Calculated properties

At the r2SCAN level, hexagonal Y₂NiAl₃ (P6₃/mmc, no. 194) shows a n(Y 4d) per atom summed over filled states of 2.2, a DOS-weighted average of E − E_F over occupied Y 4d states of -2.08 eV, a n(Ni 3d) per atom summed over filled states of 8.9, a DOS-weighted average of E − E_F over occupied Ni 3d states of -1.89 eV, a n(Al 3p) per atom summed over filled states of 2.4 and a DOS-weighted average of E − E_F over occupied Al 3p states of -2.94 eV.
At the r2SCAN level, trigonal SrIrV₂O₈ (P3̄m1, no. 164) shows a n(Ir 5d) per atom summed over filled states of 6.5, a DOS-weighted average of E − E_F over occupied Ir 5d states of -3.77 eV, a n(V 3d) per atom summed over filled states of 3.0, a DOS-weighted average of E − E_F over occupied V 3d states of -4.38 eV, a n(O 2p) per atom summed over filled states of 4.8 and a DOS-weighted average of E − E_F over occupied O 2p states of -3.79 eV.
At the r2SCAN+rVV10 level, rhombohedral Cs₃Au₃Bi₂ (R3̄m, no. 166) shows a n(Bi 6p) per atom summed over filled states of 4.1 and a band center ε_6p − E_VBM of occupied Bi states of -1.59 eV.
According to r2SCAN, monoclinic Zn₂InVO₆ (C2/c, no. 15) has a n(V 3d) per atom summed over filled states of 2.9, a band center ε_3d − E_VBM of occupied V states of -3.75 eV, a n(O 2p) per atom summed over filled states of 5.0 and a band center ε_2p − E_VBM of occupied O states of -2.65 eV.
According to r2SCAN, tetragonal FeRh₉Pt₂ (P4/mmm, no. 123) has a n(Fe 3d) per atom summed over filled states of 6.4, a DOS-weighted average of E − E_F over occupied Fe 3d states of -3.59 eV, a n(Rh 4d) per atom summed over filled states of 8.2, a DOS-weighted average of E − E_F over occupied Rh 4d states of -2.92 eV, a n(Pt 5d) per atom summed over filled states of 8.8 and a DOS-weighted average of E − E_F over occupied Pt 5d states of -4.07 eV.
According to r2SCAN, monoclinic Sc₆GeSi₂S₃ (C2/m, no. 12) has a n(Si 3p) per atom summed over filled states of 3.3, a DOS-weighted average of E − E_F over occupied Si 3p states of -1.76 eV, a n(S 3p) per atom summed over filled states of 4.8 and a DOS-weighted average of E − E_F over occupied S 3p states of -4.68 eV.
At the r2SCAN+rVV10 level, trigonal NaHgInCl₆ (P3̄1c, no. 163) shows a n(Hg 5d) per atom summed over filled states of 10, a band center ε_5d − E_VBM of occupied Hg states of -4.93 eV, a n(In 5s) per atom summed over filled states of 0.8, a band center ε_5s − E_VBM of occupied In states of -6.25 eV, a n(In 5p) per atom summed over filled states of 1.4 and a n(Cl 3p) per atom summed over filled states of 5.5.
According to r2SCAN, orthorhombic NiMnS₄ (Imma, no. 74) has a n(Ni 3d) per atom summed over filled states of 8.4, a DOS-weighted average of E − E_F over occupied Ni 3d states of -3.19 eV, a n(Mn 3d) per atom summed over filled states of 5.2, a DOS-weighted average of E − E_F over occupied Mn 3d states of -3.60 eV, a n(S 3p) per atom summed over filled states of 4.5 and a DOS-weighted average of E − E_F over occupied S 3p states of -3.42 eV.
At the r2SCAN level, orthorhombic Co₂NiGa₂ (Cmcm, no. 63) shows a n(Co 3d) per atom summed over filled states of 7.9, a DOS-weighted average of E − E_F over occupied Co 3d states of -2.32 eV, a n(Ni 3d) per atom summed over filled states of 8.9, a DOS-weighted average of E − E_F over occupied Ni 3d states of -2.12 eV, a n(Ga 4s) per atom summed over filled states of 1.1 and a DOS-weighted average of E − E_F over occupied Ga 4s states of -7.78 eV.
According to r2SCAN, tetragonal MnFe₂PtN (P4/mmm, no. 123) has a n(N 2p) per atom summed over filled states of 4.4 and a DOS-weighted average of E − E_F over occupied N 2p states of -6.40 eV.
According to r2SCAN, MoCo5Ga4 (P4/mmm) has a n(Ga 4p) per atom summed over filled states of 2.4 and a DOS-weighted average of E − E_F over occupied Ga 4p states of -4.75 eV.
According to r2SCAN, monoclinic YNi₃CuAl (P2/m, no. 10) has a n(Al 3p) per atom summed over filled states of 2.5 and a DOS-weighted average of E − E_F over occupied Al 3p states of -3.58 eV.
At the r2SCAN level, orthorhombic Mg₃In₂Ga (Cmmm, no. 65) shows a n(Ga 4p) per atom summed over filled states of 2.8 and a DOS-weighted average of E − E_F over occupied Ga 4p states of -2.92 eV.
At the r2SCAN level, tetragonal Sc₄TaRu₅ (P4/mmm, no. 123) shows a n(Sc 3d) per atom summed over filled states of 1.8, a DOS-weighted average of E − E_F over occupied Sc 3d states of -1.86 eV, a n(Ta 5d) per atom summed over filled states of 3.7, a DOS-weighted average of E − E_F over occupied Ta 5d states of -3.20 eV, a n(Ru 4d) per atom summed over filled states of 7.5 and a DOS-weighted average of E − E_F over occupied Ru 4d states of -1.99 eV.
At the r2SCAN+rVV10 level, orthorhombic BaZnSe₂ (Pnma, no. 62) shows a n(Ba 5p) per atom summed over filled states of 6.0, a band center ε_5p − E_VBM of occupied Ba states of -12.26 eV, a n(Zn 3d) per atom summed over filled states of 10, a band center ε_3d − E_VBM of occupied Zn states of -6.28 eV, a n(Se 4p) per atom summed over filled states of 5.3 and a band center ε_4p − E_VBM of occupied Se states of -1.65 eV.
According to r2SCAN+rVV10, orthorhombic La₂InSe (Cmcm, no. 63) has a n(In 5p) per atom summed over filled states of 2.2, a DOS-weighted average of E − E_F over occupied In 5p states of -1.30 eV, a n(Se 4p) per atom summed over filled states of 4.5 and a DOS-weighted average of E − E_F over occupied Se 4p states of -4.21 eV.
At the r2SCAN level, YMn6Si6 (P6/mmm) shows a n(Y 4d) per atom summed over filled states of 2.5, a DOS-weighted average of E − E_F over occupied Y 4d states of -3.11 eV, a n(Mn 3d) per atom summed over filled states of 5.9, a DOS-weighted average of E − E_F over occupied Mn 3d states of -2.01 eV, a n(Si 3p) per atom summed over filled states of 2.9 and a DOS-weighted average of E − E_F over occupied Si 3p states of -3.59 eV.
According to r2SCAN, monoclinic CrV₂Te₄ (C2/m, no. 12) has a n(Cr 3d) per atom summed over filled states of 4.9, a DOS-weighted average of E − E_F over occupied Cr 3d states of -2.21 eV, a n(V 3d) per atom summed over filled states of 3.8, a DOS-weighted average of E − E_F over occupied V 3d states of -1.63 eV, a n(Te 5s) per atom summed over filled states of 1.8 and a DOS-weighted average of E − E_F over occupied Te 5s states of -11.52 eV.
At the r2SCAN+rVV10 level, triclinic C₁₅H₁₀Br₂ClHgN₃O (P1̄, no. 2) shows a n(N 2p) per atom summed over filled states of 3.4, a band center ε_2p − E_VBM of occupied N states of -5.20 eV, a n(H 1s) per atom summed over filled states of 0.7, a band center ε_1s − E_VBM of occupied H states of -6.34 eV, a n(Br 4p) per atom summed over filled states of 5.5 and a band center ε_4p − E_VBM of occupied Br states of -2.03 eV.
At the r2SCAN+rVV10 level, hexagonal EuAuSb (P6₃/mmc, no. 194) shows a n(Eu 5d) per atom summed over filled states of 1.6, a n(Eu 4f) per atom summed over filled states of 6.9, a DOS-weighted average of E − E_F over occupied Eu 4f states of -0.41 eV, a n(Au 5d) per atom summed over filled states of 9.6, a DOS-weighted average of E − E_F over occupied Au 5d states of -5.37 eV and a n(Sb 5s) per atom summed over filled states of 1.5.
According to r2SCAN+rVV10, monoclinic C₂H₇BF₄N₄O (P2₁/c, no. 14) has a n(O 2p) per atom summed over filled states of 4.7, a band center ε_2p − E_VBM of occupied O states of -2.27 eV, a n(N 2p) per atom summed over filled states of 4.1, a band center ε_2p − E_VBM of occupied N states of -4.87 eV, a n(F 2p) per atom summed over filled states of 5.6 and a band center ε_2p − E_VBM of occupied F states of -3.86 eV.
According to r2SCAN, layered perovskite KLaTiO₄ has a n(K 3p) per atom summed over filled states of 6.0, a band center ε_3p − E_VBM of occupied K states of -11.80 eV, a n(La 5d) per atom summed over filled states of 1.2, a band center ε_5d − E_VBM of occupied La states of -1.99 eV, a n(La 4f) per atom summed over filled states of 0.2 and a band center ε_4f − E_VBM of occupied La states of -1.14 eV.
According to r2SCAN+rVV10, BaBi2O4 (C2/m) has a n(Ba 5p) per atom summed over filled states of 5.9, a band center ε_5p − E_VBM of occupied Ba states of -10.24 eV, a n(Bi 6s) per atom summed over filled states of 1.6, a band center ε_6s − E_VBM of occupied Bi states of -8.09 eV, a n(Bi 6p) per atom summed over filled states of 1.6 and a band center ε_6p − E_VBM of occupied Bi states of -2.82 eV.
According to r2SCAN, orthorhombic TiV₂Ga (Ama2, no. 40) has a n(Ga 4p) per atom summed over filled states of 2.8 and a DOS-weighted average of E − E_F over occupied Ga 4p states of -2.72 eV.
According to r2SCAN, orthorhombic HfZrCr₄ (F222, no. 22) has a n(Hf 5d) per atom summed over filled states of 3.0, a DOS-weighted average of E − E_F over occupied Hf 5d states of -1.57 eV, a n(Zr 4d) per atom summed over filled states of 3.1, a DOS-weighted average of E − E_F over occupied Zr 4d states of -1.56 eV, a n(Cr 3d) per atom summed over filled states of 5.1 and a DOS-weighted average of E − E_F over occupied Cr 3d states of -1.78 eV.
At the r2SCAN level, triclinic Rh₂Zn₁₃ (P1̄, no. 2) shows a n(Rh 4d) per atom summed over filled states of 8.9, a DOS-weighted average of E − E_F over occupied Rh 4d states of -2.54 eV, a n(Zn 3d) per atom summed over filled states of 10 and a DOS-weighted average of E − E_F over occupied Zn 3d states of -7.79 eV.
At the r2SCAN+U level, trigonal BaNiIrO₆ (P312, no. 149) shows a n(Ba 5p) per atom summed over filled states of 5.9, a band center ε_5p − E_VBM of occupied Ba states of -10.97 eV, a n(Ni 3d) per atom summed over filled states of 7.9, a band center ε_3d − E_VBM of occupied Ni states of -4.23 eV, a n(Ir 5d) per atom summed over filled states of 6.0 and a band center ε_5d − E_VBM of occupied Ir states of -4.94 eV.
At the r2SCAN level, tetragonal Ca₂Cu₄GaSn₃ (P4̄m2, no. 115) shows a n(Cu 3d) per atom summed over filled states of 9.7, a DOS-weighted average of E − E_F over occupied Cu 3d states of -3.30 eV, a n(Ga 4s) per atom summed over filled states of 1.4, a DOS-weighted average of E − E_F over occupied Ga 4s states of -6.13 eV, a n(Ga 4p) per atom summed over filled states of 2.6 and a DOS-weighted average of E − E_F over occupied Ga 4p states of -3.00 eV.
According to r2SCAN+rVV10, Sc2SbTe (R-3m) has a n(Te 5s) per atom summed over filled states of 1.7, a DOS-weighted average of E − E_F over occupied Te 5s states of -12.71 eV, a n(Te 5p) per atom summed over filled states of 4.7 and a DOS-weighted average of E − E_F over occupied Te 5p states of -4.36 eV.
According to r2SCAN, rhombohedral Cu₂MnCr₃Se₈ (R3̄m, no. 166) has a n(Se 4p) per atom summed over filled states of 4.6 and a DOS-weighted average of E − E_F over occupied Se 4p states of -3.19 eV.
According to r2SCAN, Ra3Y2O5Cl2 (I4/mmm) has a n(Y 4d) per atom summed over filled states of 1.4, a band center ε_4d − E_VBM of occupied Y states of -1.74 eV, a n(O 2p) per atom summed over filled states of 5.1, a band center ε_2p − E_VBM of occupied O states of -1.08 eV, a n(Cl 3p) per atom summed over filled states of 5.7 and a band center ε_3p − E_VBM of occupied Cl states of -2.77 eV.
According to r2SCAN+rVV10, monoclinic C₂₂H₁₀F₈ (P2₁/c, no. 14) has a n(C 2p) per atom summed over filled states of 2.6, a band center ε_2p − E_VBM of occupied C states of -5.07 eV, a n(H 1s) per atom summed over filled states of 0.7, a band center ε_1s − E_VBM of occupied H states of -5.70 eV, a n(F 2p) per atom summed over filled states of 5.1 and a band center ε_2p − E_VBM of occupied F states of -6.61 eV.